{"compound": "Al2AgAu2Mg", "space_group": "P-3m1, #164", "method": "PET-MAD-S 1.6 (machine-learned potential)", "cell volume V (Z = 1) [Å³]": 101.2}